Simulation summary

Formula  Symmetry  Functional  Result
Ni12CoV3  #123  DFT-r2SCAN  V-3d N(EF) per eV per V atom 1.46; Co-3d N(EF) per eV per Co atom 0.84; Ni-3d N(EF) per eV per Ni atom 0.40
Pt6InSb  P4/mmm  DFT-r2SCAN  Pt-5d N(EF) per eV per Pt atom 0.42; In-5s N(EF) per eV per In atom 0.001; In-5p N(EF) per eV per In atom 0.047; Sb-5s N(EF) per eV per Sb atom 0.002; Sb-5p N(EF) per eV per Sb atom 0.13
IrS2  C2/m  DFT-r2SCAN  Ir-5d N(EF) per eV per Ir atom 0.33; S-3p N(EF) per eV per S atom 0.31
MnCuSrTe3  #63  r2SCAN+rVV10  Sr-4d N(EF) per eV per Sr atom 0.13; Cu-3d N(EF) per eV per Cu atom 0.27; Mn-3d N(EF) per eV per Mn atom 0.24; Te-5s N(EF) per eV per Te atom 0.010; Te-5p N(EF) per eV per Te atom 0.61
NbTi2HfC4  #10  DFT-r2SCAN  Hf-5d N(EF) per eV per Hf atom 0.16; Ti-3d N(EF) per eV per Ti atom 0.29; Nb-4d N(EF) per eV per Nb atom 0.33; C-2p N(EF) per eV per C atom 0.14
GaAu3Si  #63  DFT-r2SCAN  Au-5d N(EF) per eV per Au atom 0.10; Ga-4s N(EF) per eV per Ga atom 0.13; Ga-4p N(EF) per eV per Ga atom 0.51; Si-3p N(EF) per eV per Si atom 0.64
SnLa4GeO  #63  DFT-r2SCAN  La-5d N(EF) per eV per La atom 0.98; La-4f N(EF) per eV per La atom 0.10; Sn-5s N(EF) per eV per Sn atom 0.008; Sn-5p N(EF) per eV per Sn atom 0.20; Ge-4s N(EF) per eV per Ge atom 0.012; Ge-4p N(EF) per eV per Ge atom 0.26
Sn4PtNi3Ca2  #115  DFT-r2SCAN  Ca-3d N(EF) per eV per Ca atom 0.34; Ni-3d N(EF) per eV per Ni atom 0.53; Pt-5d N(EF) per eV per Pt atom 0.37; Sn-5s N(EF) per eV per Sn atom 0.037; Sn-5p N(EF) per eV per Sn atom 0.41
Pd8Sb2Se  C2/m  DFT-r2SCAN  Pd-4d N(EF) per eV per Pd atom 0.27; Sb-5s N(EF) per eV per Sb atom 0.083; Sb-5p N(EF) per eV per Sb atom 0.37; Se-4p N(EF) per eV per Se atom 0.47
ScLaGe  #139  DFT-r2SCAN  La-5d N(EF) per eV per La atom 0.47; La-4f N(EF) per eV per La atom 0.042; Sc-3d N(EF) per eV per Sc atom 0.79; Ge-4s N(EF) per eV per Ge atom 0.005; Ge-4p N(EF) per eV per Ge atom 0.082
La3IrSi3  C2/m  DFT-r2SCAN  La-5d N(EF) per eV per La atom 0.69; La-4f N(EF) per eV per La atom 0.078; Ir-5d N(EF) per eV per Ir atom 0.52; Si-3p N(EF) per eV per Si atom 0.30
TiCoPdSn  I-4m2  DFT-r2SCAN  Ti-3d N(EF) per eV per Ti atom 0.66; Co-3d N(EF) per eV per Co atom 0.44; Pd-4d N(EF) per eV per Pd atom 0.17; Sn-5s N(EF) per eV per Sn atom 0.009; Sn-5p N(EF) per eV per Sn atom 0.12
Sn4Ru4Ca3  #217  DFT-r2SCAN  Ca-3d N(EF) per eV per Ca atom 0.27; Ru-4d N(EF) per eV per Ru atom 1.09; Sn-5s N(EF) per eV per Sn atom 0.043; Sn-5p N(EF) per eV per Sn atom 0.34
ScFe4B4  P42/n  DFT-r2SCAN  Sc-3d N(EF) per eV per Sc atom 0.39; Fe-3d N(EF) per eV per Fe atom 0.65; B-2p N(EF) per eV per B atom 0.080
GaCo2ScY  #44  DFT-r2SCAN  Y-4d N(EF) per eV per Y atom 0.52; Sc-3d N(EF) per eV per Sc atom 0.63; Co-3d N(EF) per eV per Co atom 0.71; Ga-4s N(EF) per eV per Ga atom 0.028; Ga-4p N(EF) per eV per Ga atom 0.58
La6Ge2Bi3Te  #12  r2SCAN+rVV10  Te-5s N(EF) per eV per Te atom 0.001; Te-5p N(EF) per eV per Te atom 0.068
GaIrV2  #71  DFT-r2SCAN  V-3d N(EF) per eV per V atom 0.58; Ir-5d N(EF) per eV per Ir atom 0.33; Ga-4s N(EF) per eV per Ga atom 0.027; Ga-4p N(EF) per eV per Ga atom 0.12
Fe3CrMo2  #166  DFT-r2SCAN  Mo-4d N(EF) per eV per Mo atom 1.39; Cr-3d N(EF) per eV per Cr atom 1.02; Fe-3d N(EF) per eV per Fe atom 0.86
RuTaTi2  #123  DFT-r2SCAN  Ti-3d N(EF) per eV per Ti atom 0.99; Ta-5d N(EF) per eV per Ta atom 0.73; Ru-4d N(EF) per eV per Ru atom 0.23
Ba8RhPd2In  P2/m  DFT-r2SCAN  Ba-5d N(EF) per eV per Ba atom 0.50; Rh-4d N(EF) per eV per Rh atom 0.089; Pd-4d N(EF) per eV per Pd atom 0.034; In-5s N(EF) per eV per In atom 0.032; In-5p N(EF) per eV per In atom 0.89
GaVSc2N  #123  DFT-r2SCAN  Sc-3d N(EF) per eV per Sc atom 0.52; V-3d N(EF) per eV per V atom 0.97; Ga-4s N(EF) per eV per Ga atom 0.009; Ga-4p N(EF) per eV per Ga atom 0.14; N-2p N(EF) per eV per N atom 0.052
TaHf4C5  #166  DFT-r2SCAN  Hf-5d N(EF) per eV per Hf atom 0.14; Ta-5d N(EF) per eV per Ta atom 0.46; C-2p N(EF) per eV per C atom 0.15
Pt3SrGe2  #194  DFT-r2SCAN  Sr-4d N(EF) per eV per Sr atom 0.31; Pt-5d N(EF) per eV per Pt atom 0.30; Ge-4s N(EF) per eV per Ge atom 0.046; Ge-4p N(EF) per eV per Ge atom 0.34
6H-BaRuO3  P63/mmc  DFT-r2SCAN  Ba-5d N(EF) per eV per Ba atom 0.024; Ru-4d N(EF) per eV per Ru atom 0.78; O-2p N(EF) per eV per O atom 0.12
C15 Os2Th  -  DFT-r2SCAN  Th-6d N(EF) per eV per Th atom 0.51; Th-5f N(EF) per eV per Th atom 0.15; Os-5d N(EF) per eV per Os atom 0.72
Au4ZrMg  #65  DFT-r2SCAN  Zr-4d N(EF) per eV per Zr atom 0.86; Au-5d N(EF) per eV per Au atom 0.049
AlNi3O6  #164  r2SCAN+U  Ni-3d N(EF) per eV per Ni atom 0.20; Al-3p N(EF) per eV per Al atom 0.020; O-2p N(EF) per eV per O atom 0.20
YPd2Ga  R-3m  DFT-r2SCAN  Y-4d N(EF) per eV per Y atom 0.55; Pd-4d N(EF) per eV per Pd atom 0.20; Ga-4s N(EF) per eV per Ga atom 0.041; Ga-4p N(EF) per eV per Ga atom 0.68
Ti4PdAl  P4/mmm  DFT-r2SCAN  Ti-3d N(EF) per eV per Ti atom 0.67; Pd-4d N(EF) per eV per Pd atom 0.20; Al-3p N(EF) per eV per Al atom 0.23
Mn2UGe2  #139  DFT-r2SCAN  U-6d N(EF) per eV per U atom 0.41; U-5f N(EF) per eV per U atom 1.71; Mn-3d N(EF) per eV per Mn atom 0.39; Ge-4s N(EF) per eV per Ge atom 0.016; Ge-4p N(EF) per eV per Ge atom 0.14
Ga2Zr5Se2  #64  DFT-r2SCAN  Zr-4d N(EF) per eV per Zr atom 0.55; Ga-4s N(EF) per eV per Ga atom 0.005; Ga-4p N(EF) per eV per Ga atom 0.058; Se-4p N(EF) per eV per Se atom 0.058
Ir2Rh4Ni3  #12  DFT-r2SCAN  Ni-3d N(EF) per eV per Ni atom 1.22; Rh-4d N(EF) per eV per Rh atom 1.03; Ir-5d N(EF) per eV per Ir atom 1.17